DFT results

bilayer CaHI was studied in r2SCAN+rVV10 (remark: this method failed a lab check: normal stiffness), where its normal stiffness Kn equals 31.0 GPa/nm.
Within r2SCAN+rVV10, bilayer GaGeSe is found to have a normal stiffness Kn of 41.9 GPa/nm, an interfacial shear stiffness of 12.3 GPa/nm and a van der Waals gap (nucleus to nucleus) of 3.26 Å.
bilayer Ca2N was studied in r2SCAN+rVV10 (remark: this method failed a lab check: normal stiffness), where its normal stiffness Kn equals 114.7 GPa/nm.